DFT results

Compound  Symmetry  System  Functional  Remark  Result  experiment
alpha-terbium sesquisulfide  -  at 600 K  DFT (r2SCAN)  -  force from third-order IFCs as % of that from second-order IFCs at classical thermal displacements 22; 100 × τ_4ph⁻¹/τ_total⁻¹ for heat-carrying modes 9; Wigner coherence term as a percentage of total κ_L 15  -
Co3Ge2  #187  -  DFT (r2SCAN)  -  average atomic basin volume of cobalt from Bader analysis 11.4 Å^3; average atomic basin volume of germanium from Bader analysis 15.0 Å^3  -
calcium orthovanadate (Ca3V2O8)  #12  -  HSE06+BSE  -  E_b (lowest direct exciton) 1.776 eV; optical gap (lowest bright exciton) 3.902 eV; n_BSE(589 nm) 2.048  Ca3V2O8 (R3c): refractive index 1.89 (single crystal)
GaRuTa6  #200  -  DFT (r2SCAN)  -  Ta-5d N(E_F) per eV per Ta atom 0.61; Ru-4d N(E_F) per eV per Ru atom 0.22; Ga-4s N(E_F) per eV per Ga atom 0.030; Ga-4p N(E_F) per eV per Ga atom 0.13  -
Ba4Ge2SeS7  #1  on the lattice of Ba4Si2SeS7  DFT-PBEsol  -  static dielectric constant 15.6  -
V4N3  #139  -  DFT (r2SCAN)  -  d ln M/d ln V 4.94; bulk modulus −V(∂P/∂V) 265 GPa  -
Pt3Sr on amorphous Al2O3  -  -  r²SCAN with HSE06 band edges  a learned potential made the glass; doubtful  hole Schottky barrier 4.69 eV  -
Mo2S2SeTe  #8  -  MACE-MPA-0+D3(BJ) (machine-learned potential)  -  mean atomic volume 20.3 Å³/atom  -
BaAgAuF6  C2  -  DFT (r2SCAN)  -  mean atomic volume 17.3 Å³/atom  -
Cd4Te3S  Pmn21  N on S's site  r²SCAN+rVV10 with HSE06 band edges  -  (0/-) acceptor level above the valence band 0.07 eV; (0/-) acceptor level below the conduction band 1.56 eV  -
Ti2CO  -  (110)-cut slab, about 8 Å thick, with Mn for the outermost Ti  DFT (r2SCAN)  -  net magnetic moment μ 0.89 μB/atom  -
Nb2TaC3(100) surface  #129  9.4 Å film  r²SCAN+SOC  -  density of states within about 0.2 eV of the Fermi energy 0.308 states/eV per atom  -
Ni3Sn-type Rh3Mo  -  -  r²SCAN, for the best-conducting or the mean polarisation  above a zero of ε1 at 0.74 eV that is too damped to count  E_pl of the lowest plasmon mode (best-conducting or average polarization) 10.01 eV  -
InNi2Mg2  #15  -  DFT (r2SCAN)  -  interband imaginary permittivity ε″ at 0.5 eV 94; interband imaginary permittivity ε″ at 0.75 eV 60; interband imaginary permittivity ε″ at 1 eV 37; interband imaginary permittivity ε″ at 1.25 eV 31; interband imaginary permittivity ε″ at 1.5 eV 25; interband imaginary permittivity ε″ at 2 eV 19  -
Ni8Sc3Y  #156  -  DFT (r2SCAN)  -  electron occupation of the 4d subshell per yttrium atom 2.5; E_F-referenced center of mass of the occupied Y 4d partial DOS -2.62 eV; electron occupation of the 3d subshell per scandium atom 1.9; E_F-referenced center of mass of the occupied Sc 3d partial DOS -2.26 eV; electron occupation of the 3d subshell per nickel atom 8.9; E_F-referenced center of mass of the occupied Ni 3d partial DOS -2.00 eV  -
silver polonide (Ag2Po)  #14  -  DFT (r2SCAN)  -  bandgap calculated with spin–orbit coupling (SOC) 0.00 eV  -